tetragonal MnPd$_{4}$Au$_{4}$ in I4/mmm, #139 by r²SCAN → real part of the dielectric function at 633 nm -5.4, imaginary part of the dielectric function at 633 nm 17
TiPdGe in P-62m by r²SCAN → real part of the dielectric function at 633 nm 3.1, imaginary part of the dielectric function at 633 nm 18
tetragonal CrNiPd$_{2}$ in P4/mmm, #123 by r²SCAN → real part of the dielectric function at 633 nm -6.8, imaginary part of the dielectric function at 633 nm 15
tetragonal Pd$_{7}$SnP$_{2}$ in I4/mmm, #139 by r²SCAN → real part of the dielectric function at 633 nm -5.4, imaginary part of the dielectric function at 633 nm 17